Computed values

Crystal  Space group  Functional  Wavelength of the dip in reflectivity [nm]  R at the reflectance dip [%]
Ba$_2$In$_7$Sn  P$\bar{4}$m2, No. 115  r2SCAN  580  59